Computed values

HfRuSi(11-21) surface [P-62m, #189], top layer 2 Si, then 2 Hf and, on the other side, top layer RuSi, then Hf | DFT (r2SCAN) | mean surface energy: 2.13 J/m² | mean tensile surface stress averaged over directions: 1.6 N/m
MnSn2 [I4/mcm, #140] | DFT (r2SCAN) | net moment: 1.17 μB/atom
Sr2ZnBiSb [P21/m] | r2SCAN+rVV10 | states at Fermi level with spin-orbit coupling: 0.07 per eV per atom
La3Cu2Au3 [Cmcm, #63] | DFT (r2SCAN) | colour CIELAB (L*): 79 | colour CIELAB (a*): 4 | colour CIELAB (b*): 11 | colour CIELAB (C*): 12
PbMo3O6(PO4)2 [P2_1/m, #11] | r2SCAN+U | mean Bader basin volume (Pb): 21.4 Å³ | mean Bader basin volume (Mo): 9.9 Å³ | mean Bader basin volume (P): 2.7 Å³ | mean Bader basin volume (O): 15.0 Å³
MgMn2S4 [I4_1/amd, #141] | DFT (r2SCAN) | volume: 19.6 Å³/atom
ZnHgSb [P6_3mc, #186], on the lattice of ZnAuSb | DFT (r2SCAN) (remark: doubtful) | density of states within about 0.2 eV of the Fermi level: 0.300 states/eV per atom
Sc4Mg3Fe [P4/mmm] | DFT (r2SCAN) | volume: 21.7 Å³/atom
Nb6Mo5Pt [C2/m, #12], neutral molybdenum on the niobium site (next to 7 Mo, 6 Nb and 1 Pt), 24-atom cell, from the pure elements | DFT (r2SCAN) | defect formation energy: 0.46 eV
As2TeS2 [C2/m], (201) surface | r2SCAN+rVV10 | surface energy: 0.20 J/m2
TaMo7 [P4/mmm, #123], -2.4% uniaxial strain along [110] | DFT (r2SCAN) | calculated band gap: 0.00 eV
Sr3Pd8Bi [R3m, #160] | DFT (r2SCAN) | width of hyperbolic range: 0.00 eV | mean interband ε2 from 800 to 2500 nm: 32
WSeS [P-3m1, #164], selenium-site vacancy, site 2d at 1/3 2/3 0.44, in the growth that favours it most | r2SCAN+rVV10 with HSE06 band edges | formation energy with Fermi level in mid gap: 1.83 eV
KPt3AlO8 [Cm, #8] | DFT (r2SCAN) | energy of formation: -1.33 eV/atom
Zr2CoRhSb2 [Pm, #6] | DFT (r2SCAN) | electrons per atom (filled shells, Zr 4d): 3.1 | band centre from the valence band top (filled shells, Zr 4d): -2.09 eV | electrons per atom (filled shells, Co 3d): 8.0 | band centre from the valence band top (filled shells, Co 3d): -1.29 eV | electrons per atom (filled shells, Rh 4d): 8.4 | band centre from the valence band top (filled shells, Rh 4d): -2.69 eV
CrTaO4 [I41md] | r2SCAN+U | energy of formation: -2.88 eV/atom
BaSr4Ti5O15 [P4/mmm] | DFT (r2SCAN) | gap slope with pressure: 11.1 meV/GPa | calculated gap slope with log volume: -2.09 eV | hydrostatic bulk modulus: 187 GPa
BaLi4As2 [R-3m, #166] | r2SCAN+rVV10 (remark: doubtful: it includes the strain energy of another functional's geometry) | energy of formation: -1.01 eV/atom
Ti4TaAl3 [P4/mmm, #123] | DFT (r2SCAN) | mean interband ε2 from 800 to 2500 nm: 48
PbCdSTe [R3m] | DFT (r2SCAN) | volume: 27.2 Å³/atom
Ga2AlB3 [P-1], no spin | DFT (r2SCAN) | energy of formation: 0.07 eV/atom
C7H7NO6Zn [C2/c, #15] | r2SCAN+rVV10 | rms displacement at 298 K (O, a): 0.128 Å | rms displacement at 298 K (O, b): 0.120 Å | rms displacement at 298 K (O, c): 0.174 Å
Y6BiO12 [R-3, #148] | hybrid DFT (HSE06) | calculated band gap: 1.52 eV
MgNi4Ag [F-43m, #216] | DFT (r2SCAN) | plasma frequency: 4.46 eV | rms Fermi velocity: 4.11 ×10⁵ m/s | resistivity times mean free path: 11.0 ×10⁻¹⁶ Ω m² | spin polarisation of current: 13 %
Na2GeO3 [Cmc2_1, #36] | DFT (r2SCAN) | calculated band gap: 3.78 eV
Pd2ZrGa [Pmmn, #59] | DFT (r2SCAN) | colour CIELAB (L*): 77 | colour CIELAB (a*): 1 | colour CIELAB (b*): 3 | colour CIELAB (C*): 3
Ba2P2Se6 [P2_1/c, #14] | r2SCAN+rVV10 | mean Bader charge (Ba): 1.49 e | mean Bader charge (P): 0.42 e | mean Bader charge (Se): -0.64 e
Cu2CdSnSSe3 [Cm, #8], +2% uniaxial strain along [010] | DFT (PBEsol) (remark: without LO-TO splitting) | top optical phonon: 305 cm-1
Bi2PbSnO6 [R-3, #148] | evGW@r2SCAN | calculated smallest direct gap: 2.884 eV
Sr2YAlS5 [Cmc2_1, #36], at 600 K | DFT (r2SCAN) | lattice thermal conductivity (a): 2.1 W/(m K) | lattice thermal conductivity (b): 0.73 W/(m K) | lattice thermal conductivity (c): 0.88 W/(m K)
Ba2BO3Cl [P-3m1, #164] | DFT (r2SCAN) | volume: 20.0 Å³/atom
ZnSiAsP [I2_12_12_1, #24], arsenic on the phosphorus site, in the growth that favours it most | r2SCAN with HSE06 band edges | formation energy with Fermi level in mid gap: 0.03 eV